First-principles data

Calculations on PTa₂ (No. 140) with PET-MAD-S 1.6 (machine-learned potential) yield a unit cell volume of 183.2 Å³ and a number of atoms in the cell of 12.
Calculations on In₂Te₄V (No. 164) with r²SCAN+rVV10 yield a conventional cell volume (7 atoms) of 231.6 Å³ and a volume per atom of 33.09 Å³.
Calculations on Y2InN3 (Immm) with PET-OMat-S+D3(BJ) (machine-learned potential) yield a volume of the conventional unit cell (12 atoms) of 166.6 Å³.
Calculations on Hf₂Zn (No. 139) with PBEsol yield a cell volume V of 114.1 Å³, a number of atoms in the cell of 6 and a volume per atom of 19.01 Å³.
With SevenNet-0 (machine-learned potential), we obtain for N₂TaV (No. 157) a cell volume of 128.1 Å³, a number of atoms in the cell of 12 and a volume per atom of 10.68 Å³.
Calculations on B2 YAu (Pm-3m) with PET-OMat-S (machine-learned potential) yield a unit-cell volume (Z = 1) of 46.80 Å³ and a volume per atom of 23.40 Å³.
With r²SCAN, we obtain for MgOZr₃ (No. 63) a volume of the unit cell of 370.2 Å³ and a number of atoms in the cell of 20.
With MS-B86bl, we obtain for Al₃Co₂Ni (No. 123) a cell volume (Z = 1) of 69.39 Å³.